Cr2MnPt9 [P4/mmm] by r²SCAN → mean atomic volume 14.9 Å³/atom
TiNiCu2 [#11], -0.5% (001) biaxial strain by HSE06 → mean atomic volume 12.5 Å³/atom
LiSr2AuO4 [#123] by HSE06 → mean atomic volume 13.9 Å³/atom
La4C2S [R-3m] by r2SCAN+rVV10 → mean atomic volume 25.8 Å³/atom
ZnSnTeO6 [#163] by r²SCAN → mean atomic volume 11.2 Å³/atom
TlSbP2Se6 [#4] by r2SCAN+rVV10 → mean atomic volume 27.0 Å³/atom
Ac2PaN4 [#55] by r²SCAN → mean atomic volume 17.9 Å³/atom
AuGaTe2 [#122] by HSE06 → mean atomic volume 29.9 Å³/atom